DFT results

According to r²SCAN+rVV10, K2Cd2OSe2 (C2/m) has a hole effective mass along the b axis of 0.39 m_e, a hole effective mass at 17° from the c axis of 3.5 m_e and a hole effective mass at 17° from the a* axis of 6.6 m_e.
At the r²SCAN with HSE06 band edges level, C incorporated on the O sublattice (C_O) in triclinic AgBi3O2(PO4)2 (P1) (on the 1a site, fractional coordinates 0.21, 0.51, 0.73) (remark: further charges may be stable) shows an emission FWHM at 300 K for electron capture in charge state -1 of 0.60 eV.
At the r²SCAN+U level, ZnMnAsO6 (P-31c) shows a volume dependence of the magnetic moment, ∂ln m/∂ln V of 0.54 and a bulk modulus of elasticity of 154 GPa.
At the HSE12s level, tetragonal ordered SrCuAl0.5Ga0.5N (P4mm) ((1+1) SL) shows an atomic volume of 17.4 Å^3/atom.
At the r2SCAN level, the (100) surface of Hf3Sn2S8 (C2/m) (ending in Sn over 4 S) shows a surface energy of 0.07 J/m2.
At the r2SCAN level, tetragonal LaRu2Si2B (P4/mmm) shows a density of electronic states g(E) within roughly 0.2 eV on either side of the Fermi level of 0.400 states/eV per atom, a Drude plasma energy ħω_p averaged over directions of 4.061 eV, a free-carrier plasma energy in the ab plane of 3.550 eV, a c-axis Drude plasma frequency of 4.925 eV, a bulk resistivity × MFP, directional mean of 16.03 10⁻¹⁶ Ω m² and a resistivity–mean free path product in the basal plane of 19.66 10⁻¹⁶ Ω m².
According to r2SCAN, tetragonal Zr12Sn3VO32 (I-42m) (remark: the magnetic order is undecided) has a magnetization M of 0.02 μB/atom.
According to r2SCAN, a statistically disordered mixed crystal of Sn0.619Ti0.381O2 (P4_2/mnm) has a ⟨d_NN(Sn–O)⟩ of 2.06 angstrom and a ⟨d_NN(Ti–O)⟩ of 1.98 angstrom.
At the r2SCAN level, monoclinic Li4PbSnO6 (C2) shows a phonon cut-off frequency ν_max of 636 cm^-1, a zone-center wavenumber ν_LO of the highest longitudinal mode of 636 cm^-1, a mean vibrational frequency of 320 cm^-1, a Debye temperature θ_D from the average phonon frequency of 615 K, a maximum phonon gap of 0 cm^-1 and a ZPE of 59.6 meV per atom.
According to r2SCAN, the (011) facet of monoclinic Ba3Si4P6 (P2_1/m) (terminated by 2 Ba over Si) has an outward relaxation of surface Ba atoms relative to the slab center of -0.65 angstrom.
At the HSE06 + spin-orbit coupling level, conduction-band electrons in trigonal ordered W0.5Mo0.5Se0.5S1.5 (P3m1) shows a thermopower S with 1e+18 carriers/cm³ at 300 K of -461 μV K⁻¹, a thermopower S with 1e+19 carriers/cm³ at 300 K of -264 μV K⁻¹, a thermopower S with 1e+20 carriers/cm³ at 300 K of -82 μV K⁻¹ and a thermopower S with 1e+21 carriers/cm³ at 300 K of -58 μV K⁻¹.
At the HSE06 level, tetragonal Rb2WOCl5 (I4mm) (ε_[001] = -0.75%, uniaxial) shows a density of electronic states g(E) within roughly 0.2 eV on either side of the Fermi level of 0.436 states/eV per atom.
At the PBEsol+DMFT level, FePd2Cu (P4/mmm) (-1.5% uniaxial strain along [001]) shows a largest persistent d-electron local moment in the paramagnet of 2.884 μ_B and an instantaneous d-shell moment (maximum over sites) of 3.006 μ_B.
At the r²SCAN+rVV10 level, orthorhombic TlIn2I3 (Cmcm) shows a modulus of rigidity (G) of 10 GPa and an elastic modulus (E) of 25 GPa.
At the r2SCAN level, the (10-10) surface of Hf2GaC (P63/mmc) (ending in Ga (out of Hf2Ga) over 2 Hf (out of Hf2Ga) and 2 C) shows an E_vac − E_F of 3.77 eV.
At the MACE-MPA-0 (machine-learned potential) level, tetragonal BaPt2Cu4 (I4/mmm) shows a bulk modulus B of 102 GPa.
At the r2SCAN level, LiLa(CO3)2 (C2/c) shows a zz component of the Li electric-field-gradient tensor in its principal axis system of -0.121 ×10²¹ V/m², a quadrupole asymmetry parameter for lithium of 0.11, a magnitude of e²qQ/h at the Li site of 0.117 MHz, a max. NQR freq. (Li) of 0.059 MHz, a zz component of the La electric-field-gradient tensor in its principal axis system of -6.33 ×10²¹ V/m² and a quadrupole asymmetry parameter for lanthanum of 0.67.
At the r²SCAN+rVV10 level, a Pm-3m Sc3InN(111)/Pbcm TlF(001) stack shows a shortest distance across the interface of 1.95 angstrom and an interfacial dipole of 0.732 eV.
According to r2SCAN, the (001) surface of KNi10Ge5 (P4/m) has a H adsorption energy (r2SCAN) of -0.27 eV.
According to r2SCAN, ThCu2P2 (P-3m1) has a magnitude of e²qQ/h at the Cu site of 8.26 MHz, a max. NQR freq. (Cu) of 4.13 MHz, a zz component of the P electric-field-gradient tensor in its principal axis system of 0.061 ×10²¹ V/m² and a quadrupole asymmetry parameter for phosphorus of 0.00.
According to r²SCAN with HSE06 band edges, La incorporated on the Hg sublattice (La_Hg) in tetragonal CuHg2BS4 (I-4) (multiplicity 2, Wyckoff letter c, fractional position 0, 0.5, 0.25) has a (0/1+) CTL above the VBM of 1.25 eV and a (0/1+) CTL below the CBM of 0.01 eV.
At the PBEsol level, Rb3CoH6 (Fm-3m) shows a Hill shear modulus of 15.94 GPa, a VRH Young's modulus of 39.69 GPa, a second-order elastic constant C11 of 52.41 GPa, a second-order elastic constant C12 of 12.72 GPa and a second-order elastic constant C44 of 13.76 GPa.
At the r²SCAN+rVV10 level, tetragonal BaSrPt (I4mm) (in the unit cell of BaSrCu) (remark: doubtful) shows an average Fermi velocity of 2.965 10⁵ m/s.
According to r2SCAN, Mg2Ti3WN6 (R3m) has a computed energy band gap of 0.00 eV.
At the vdW-DF3-opt2 level, the (100) surface of MgPt2Al (I4/mmm) (6.1 Å film) (remark: doubtful: it includes the strain energy of another functional's geometry) shows a surface energy of 1.62 J/m2.
At the r²SCAN+rVV10 level, tetragonal AgMg2GaTe4 (I-42m) shows an atomic volume of 31.8 Å^3/atom.
According to r²SCAN+rVV10, amorphous C83Si17 at 2.499 g/cm³ (remark: a learned potential made the glass) has a Cahill-Pohl lower limit to the thermal conductivity at 300 K of 1.7 W/(m·K), a Cahill–Pohl κ_min(T → ∞) of 3.0 W/(m·K), a longitudinal acoustic (LA) sound velocity v_LA of 11.2 km s⁻¹ and a transverse speed of sound of 6.59 km s⁻¹.
At the r2SCAN level, tetragonal NaAlGe (P4/nmm) shows a plasma frequency ω_p of 1.45 eV, an rms Fermi velocity ⟨v_F²⟩^(1/2) of 3.88 ×10⁵ m/s, an interconnect figure of merit ρλ of 106 ×10⁻¹⁶ Ω m², a lowest Drude plasma frequency of 0.31 eV, a maximum plasma frequency of 1.76 eV and a ρλ product along the best axis of 73.2 ×10⁻¹⁶ Ω m².
At the HSE06 + spin-orbit coupling level, holes in the valence band of orthorhombic PtF4 (Fdd2) (remark: The holes are so heavy that they may hop rather than move in bands, which the calculation assumes) shows a thermopower S with 1e+18 carriers/cm³ at 900 K of 873 μV K⁻¹, a thermopower S with 1e+19 carriers/cm³ at 900 K of 675 μV K⁻¹, a thermopower S with 1e+20 carriers/cm³ at 900 K of 476 μV K⁻¹ and a thermopower S with 1e+21 carriers/cm³ at 900 K of 277 μV K⁻¹.
According to r2SCAN, hexagonal Cu6GaGe (P-6m2) has a modulus of rigidity (G) of 52.3 GPa, an elastic modulus (E) of 140 GPa, a ν of 0.34, a crystallographic density D_x of 8.87 g/cc, a bulk modulus of elasticity of 146 GPa and an A_U of 0.09.
At the LDA level, Ge incorporated on the Al sublattice (Ge_Al) (12-fold site) in tetragonal Mn3CoAl4 (P4/mmm) (1 out of 16) shows a density of electronic states g(E) within roughly 0.4 eV on either side of the Fermi level of 0.550 states/eV per atom, a near-E_F spin polarization of -32.63 %, a total spin moment per cell of 29.53 μ_B and a maximum spin magnetic moment on a single atom of 2.685 μ_B.
At the r²SCAN+rVV10 level, cubic LiTl2InCl6 (Fm-3m) shows a modulus of rigidity (G) of 17.0 GPa, an elastic modulus (E) of 43.3 GPa, a ν of 0.27, a crystallographic density D_x of 4.96 g/cc, a bulk modulus of elasticity of 31.8 GPa and an A_U of 0.00.